With r2SCAN-L, we obtain for tetragonal RhTa (P4/nmm) a volume of the unit cell of 65.02 Å³ and a number of atoms in the cell of 4.